PBEsol+DMFT gives Al2 Fe2 Pd1 Rh1 Ti2 (space group P-4m2) a maximum long-time d-shell magnetic moment in the paramagnetic phase of 0.423 μB, a largest instantaneous d-shell magnetic moment of 1.723 μB and a mass enhancement factor of 1.515.
r2SCAN+rVV10 gives melt-quenched amorphous Si0.46Ge0.29Al0.13B0.12Ox (remark: a learned potential made the glass; this method failed its lab check; its conductivities tend to be low) an Allen-Feldman thermal conductivity at 600 K of 0.841 W/(m·K).
r2SCAN+rVV10 predicts that P3121 Se(10-10) on P63/mmc WS2(0001) has an interfacial work of separation of 0.27 J/m^2, a smallest cross-interface atomic separation of 3.22 Å and an interfacial dipole energy of -0.09 eV.
WC+SOC predicts that Nb2VMn3 (space group P4/mmm) has a D(E) averaged from about 0.2 eV below to about 0.2 eV above EF of 0.372 states/eV per atom.
r2SCAN meta-GGA gives Ge3 La5 P1 (space group P63/mcm) a C_abs/V of a small sphere in water (400–700 nm) of 13 μm²/μm³ and a C_abs/V of a small sphere in water (700–1350 nm) of 5.6 μm²/μm³.
r2SCAN+rVV10 predicts that MgZrSnO4 (space group Pc) has a computed band gap Eg of 2.04 eV.
r2SCAN meta-GGA gives O9 Se3 Te1 (space group Cc) (remark: signs depend on the cell's orientation) a piezoelectric matrix element e11 (stress-charge form) of -1.14 C m⁻², a piezoelectric matrix element e12 (stress-charge form) of -0.35 C m⁻², a piezoelectric matrix element e13 (stress-charge form) of -0.09 C m⁻², a piezoelectric matrix element e15 (stress-charge form) of -0.14 C m⁻², a piezoelectric matrix element e24 (stress-charge form) of 0.14 C m⁻² and a piezoelectric matrix element e26 (stress-charge form) of -0.40 C m⁻².
r2SCAN+rVV10 shifted to the HSE06 gap gives CsTbSiS4 (space group P212121) a na(589 nm) of 2.25, an index of refraction along b at a wavelength of 589 nm of 2.21 and an index of refraction along c at a wavelength of 589 nm of 2.18.